orthorhombic PdCa3 [Pnma, No. 62]
functional: DFT (r2SCAN)
conventional cell volume: 503.7 Å³
number of atoms in the cell: 16

tetragonal Ga3NiSr [I4mm, No. 107]
functional: DFT (r2SCAN)
conventional cell volume (10 atoms): 191.5 Å³

tetragonal Co4W [I4/m, No. 87]
functional: PET-OMat-S (machine-learned potential)
conventional cell volume: 115.5 Å³
number of formula units Z: 2

tetragonal Na2BrF [P4/mmm, No. 123]
functional: DFT (r2SCAN)
conventional cell volume: 81.93 Å³
number of atoms in the cell: 4
volume per atom: 20.48 Å³

TiV2Mn [Immm]
functional: mBEEF
conventional cell volume (Z = 2): 105.5 Å³
volume per atom: 13.18 Å³

Mo4WAl [C2/m]
functional: DFT-PBEsol
conventional cell volume: 182.8 Å³
number of atoms in the cell: 12

trigonal PuCs2Br6 [P-3m1, No. 164]
functional: DFT-PBEsol
conventional cell volume: 325.2 Å³
number of formula units Z: 1
volume per atom: 36.13 Å³

sulvanite copper niobium selenide
functional: DFT-PBE
conventional cell volume (8 atoms): 187.9 Å³

CaIn2AlH4 [I-42m]
functional: r²SCAN+rVV10
conventional cell volume (16 atoms): 253.0 Å³
volume per atom: 15.81 Å³

tetragonal Ir2CrV [P4/mmm, No. 123]
functional: DFT (r2SCAN)
conventional cell volume: 54.44 Å³
number of formula units Z: 1

rhombohedral AlCo3Ti2 [R-3m, No. 166]
functional: PET-OMat-S (machine-learned potential)
conventional cell volume (hexagonal axes, Z = 3): 231.5 Å³

orthorhombic BiTa5 [Cmmm, No. 65]
functional: hybrid DFT (HSE06)
conventional cell volume (Z = 2): 226.2 Å³
volume per atom: 18.85 Å³